strontium metaniobate [C2/m, no. 12], at 300 K by DFT (r2SCAN) => cubic forces at classical thermal displacements percent of harmonic 15, four phonon percent of heat carrying phonons scattering 6, tunnelling percent of conductivity 5
baddeleyite-type hafnium dioxide, strontium–tin complex (Sr_Hf–Sn_Hf) by hybrid DFT (HSE06) => metastable transition level above valence band (-1/-2) 1.32 eV, metastable transition level below conduction band (-1/-2) 4.37 eV, metastable transition level above valence band (-2/-3) 5.29 eV, metastable transition level below conduction band (-2/-3) 0.40 eV
Al6Sn5 [R-3c, no. 167] by r2SCAN+rVV10 => mean electron mass 0.19 electron masses
double perovskite Sm2CoMnO6 by r2SCAN+U => shear modulus 80.9 GPa, Young's modulus 212 GPa, Poisson ratio 0.31, density 7.46 g/cm³, hydrostatic bulk modulus 183 GPa, universal anisotropy index 0.24